Computed values

We ran r2SCAN+rVV10 on C28H32O4S2 [P-1] and found that its E$_{form}$ is -0.17 eV per atom.

When ReMoO6 [P4/mmm] is calculated with BLYP (remark: doubtful: it includes the strain energy of another functional's geometry), the E$_{form}$ is -1.90 eV per atom.

We ran r²SCAN on Ni$_{2}$Rh$_{3}$Ir$_{2}$ [P-1] and found that its E$_{form}$ is 0.01 eV per atom.

When CaScCu2Ge2 [P-3m1] is calculated with MS2 (remark: doubtful: it includes the strain energy of another functional's geometry), the E$_{form}$ is -0.57 eV per atom.

When AcIr$_{3}$Ge$_{2}$ [P6/mmm] is calculated with r²SCAN, the E$_{form}$ is -0.69 eV per atom.

We ran r²SCAN on CaLa$_{5}$Ag$_{4}$ [P4/mmm] and found that its E$_{form}$ is -0.19 eV per atom.

We ran revTPSS on LiBeP [P6$_{3}$/mmc] and found that its E$_{form}$ is -0.56 eV per atom.

We ran r2SCAN+U on MoB$_{2}$O$_{4}$ [I-42d] and found that its E$_{form}$ is -2.31 eV per atom.

When CaIr$_{2}$SiGe [I4mm] is calculated with r²SCAN, the E$_{form}$ is -0.88 eV per atom.

We ran r²SCAN on SiO$_{2}$ [P2$_{1}$/c] and found that its E$_{form}$ is -3.01 eV per atom. When SiO2 (phase not stated) is measured, the formation enthalpy is -910.7 kJ/mol (298 K).

When Ba2ErCu3O6 [P4/mmm] is calculated with r2SCAN+U, the E$_{form}$ is -2.21 eV per atom.

We ran r2SCAN+rVV10 on RuRb2Cl2F4 [C2/m, monoclinic] and found that its E$_{form}$ is -2.26 eV per atom.

When NbRu$_{5}$PtAl$_{5}$ [I-4m2] is calculated with SevenNet-l3i5 (machine-learned potential), the E$_{form}$ is -0.75 eV per atom.

When RbTi$_{2}$Br$_{9}$ [P2/c] is calculated with r2SCAN+rVV10, the E$_{form}$ is -1.47 eV per atom.

When ordered SnCdS$_{1.5}$Se$_{0.5}$ [P4/mmm] is calculated with HSE (remark: doubtful: it includes the strain energy of another functional's geometry), the E$_{form}$ is -0.43 eV per atom.

We ran HSE on TiSi5C6 [P3m1] (remark: doubtful: it includes the strain energy of another functional's geometry) and found that its E$_{form}$ is -0.25 eV per atom.